Calculated properties

formula	space group	method	modulus of hydrostatic compression [GPa]
WZn6	Fm-3m, No. 225	DFT-r2SCAN	115
SrCa2InO	P4/mmm, No. 123	r2SCAN+rVV10	51.0
MgAl2Te4	P-42m, No. 111	r2SCAN+rVV10	34.7